Computed values

| crystal | space group | system | method | remark | result | experiment |
|---|---|---|---|---|---|---|
| amorphous InGaZnO4 | - | Na on Zn's site, mean over sites | HSE06 hybrid DFT | this method missed its lab check; a learned potential made the glass | vertical charge transition level above the VBM, charge 0 to -1 2.39 eV; vertical transition level (0 → -1), depth below the conduction band minimum 0.32 eV | - |
| As1 Bi3 Sr6 | P21/c, No. 14 | - | r2SCAN+rVV10 | - | minimum Sr–As interatomic distance 3.04 Å; minimum Sr–Bi interatomic distance 3.25 Å | - |
| Ba2 Nb1 O6 Ti1 | Fm-3m, No. 225 | - | r2SCAN+U | - | wavelength at the reflectance minimum 750 nm; dip reflectance 1 % | - |
| Li2 Se4 Sn1 Zn1 | Pc, No. 7 | Li vacancy, Wyckoff site 2a, x = 0.25, y = 0.34, z = 0.76 | DD-RSH-CAM | further charges may be stable | transition level ε(0/−) measured from the VBM 0.79 eV; transition level ε(0/−) measured down from the CBM 2.47 eV | - |
| C13H5F5O2 | P21, No. 4 | - | r2SCAN+rVV10 | - | second-order elastic constant C44 14.1 GPa; second-order elastic constant C55 5.0 GPa; second-order elastic constant C66 5.8 GPa; second-order elastic constant C15 -1.7 GPa; second-order elastic constant C25 -0.6 GPa; second-order elastic constant C35 -0.8 GPa | - |
| Ge1 Pu1 Te4 Tl2 | P2/m, No. 10 | - | r2SCAN+rVV10 | - | centroid of the occupied Te 5p PDOS (EF = 0) -2.07 eV | - |
| Ba1 O9 Ru3 | P21/m, No. 11 | - | r2SCAN meta-GGA | - | formation energy from the elements -1.34 eV per atom | - |
| Ba2Cu(PO4)2 | C2/m | - | r2SCAN meta-GGA | - | second-order elastic constant C46 4.3 GPa | - |
| Ba1 O6 Pb2 Sr1 | Pmn21, No. 31 | - | r2SCAN meta-GGA | - | crystal density 7.97 g/cm^3; E_compound − E_competing phases 9 meV atom⁻¹; cohesive energy of the solid 4.57 eV per atom | - |
| Th2S3-type titanium(III) oxide(101) surface | Pnma, No. 62 | O-terminated, with O and TiO beneath, from the bulk band edges | r2SCAN+U | - | surface electron affinity (EA) 3.81 eV | - |
| As1 Ni2 Pd1 | Cmcm, No. 63 | - | r2SCAN meta-GGA | - | second-order elastic constant C11 227 GPa; second-order elastic constant C12 150 GPa; second-order elastic constant C13 155 GPa; second-order elastic constant C22 240 GPa; second-order elastic constant C23 146 GPa; second-order elastic constant C33 238 GPa | - |
| Sn2O3 | C2/m | - | r2SCAN with spin–orbit coupling | - | intrinsic charge-carrier density (ni, 900 K) 1.1e+16 cm^-3 | - |
| Mg3 Sc5 | P4/mmm, No. 123 | - | r2SCAN meta-GGA | - | logarithmic volume derivative of the magnetic moment 0.13; B 51.2 GPa | - |
| Fe4 Hf5 Zr1 | P4/mmm, No. 123 | - | r2SCAN meta-GGA | - | largest on-site spin moment (sphere-integrated) 1.25 Bohr magnetons | - |
| Ba2 H2 Se1 | Fmmm, No. 69 | - | AFQMC | - | cohesive energy of the solid 3.509 eV per atom | - |
| Cd3 Zr1 | Pm-3m, No. 221 | - | r2SCAN meta-GGA | - | crystal density 8.42 g/cm^3 | - |
| W5Si3 deposited on Si(111), with Mo segregated at the interface | - | - | r2SCAN meta-GGA | - | energy per unit interface area 1.16 J/m^2 | - |
| Cd1 S2 Se1 Zn2 | R3m, No. 160 | - | r2SCAN meta-GGA | - | V/N 22.4 Å3/atom | - |
| Mg6 Mn1 O8 Zn1 | P4/mmm, No. 123 | calculated at 300 K | r2SCAN+U | - | κ_lat (a axis) 21 W/mK; κL,b 21 W/mK; lattice thermal conductivity along the c axis 21 W/mK | - |
| hexagonal MoS2(0001) deposited on rhombohedral Al2O3(0001) | - | - | r2SCAN+rVV10 | - | ideal work of separation 0.473 J/m^2; smallest cross-interface atomic separation 2.79 Å; dipole-induced potential shift at the interface -0.600 eV | - |
| As2 Mg2 Zn1 | P3m1, No. 156 | (0001)-plane biaxial strain: -0.75% | DFT (PBEsol) | - | lowest zone-centre optic mode frequency (negative when imaginary) 93.16 cm^-1; average κL at 300 K 2.189 W/mK; in-plane (⊥ c) lattice thermal conductivity at 300 K 2.503 W/mK; lattice thermal conductivity κL along c at 300 K 1.561 W/mK; directionally averaged lattice thermal conductivity at 300 K without isotope scattering 2.212 W/mK | - |
| Ag1 Si1 Y2 | Amm2, No. 38 | - | r2SCAN meta-GGA | - | unscreened Drude plasma frequency ħω_p 2.58 eV; smallest principal value of unscreened ħω_p 1.83 eV; lowest plasmon energy 13.30 eV; plasmonic figure of merit −ε′/ε″ at 633 nm 0.02; solar absorptivity of the opaque material 50 %; T_vis of a 10 nm film 31 % | - |
| Au2 Ca1 Ge1 S2 Se2 | C2, No. 5 | - | r2SCAN+rVV10 shifted to the HSE06 gap | - | static refractive index n(0) 2.62; ε_inf 6.85; 589 nm refractive index 2.85; optical anisotropy Δn in the long-wavelength limit 0.184; double refraction for 589 nm light 0.175; photon energy at which the direct absorption coefficient reaches 1 μm⁻¹ 2.68 eV | - |
| BVO | I-42m, No. 121 | - | r2SCAN meta-GGA | - | crystal density 6.56 g/cm^3; E_compound − E_competing phases 90 meV atom⁻¹; cohesive energy of the solid 5.08 eV per atom | BiVO4 (pucherite, Pbcn): density = 6.57 g/cm³ |